PrTeCl (P4/nmm) | PBEsol+U | total magnetic moment per atom 0.67 Bohr magnetons per atom
Cs2RuO3 (No. 190) | r²SCAN+rVV10 | total magnetic moment per atom 0.00 Bohr magnetons per atom